{"formula": "LiInSnSe₄ (lithium indium tin selenide)", "sg": "I-4", "xc": "r²SCAN+rVV10", "conventional cell volume (14 atoms) [Å³]": 382.5}